First-principles data

With r2SCAN+SOC, we obtain for In2PdSc in P4/mmm, tetragonal a cell volume V (Z = 1) of 79.61 Å³ and a volume per atom of 19.90 Å³.
Calculations on F4Lu2O2Sr in Aea2, orthorhombic with r2SCAN+rVV10 yield a cell volume (Z = 4) of 497.2 Å³ and a volume per atom of 13.81 Å³.
With SevenNet-l3i5 (machine-learned potential), we obtain for Nb5Al2C3 in R-3m a unit cell volume (hexagonal axes) of 424.2 Å³ and a number of atoms in the cell of 30.
Calculations on Ca6NPt2 in C2/m, monoclinic with r²SCAN yield a unit-cell volume (Z = 2) of 458.5 Å³.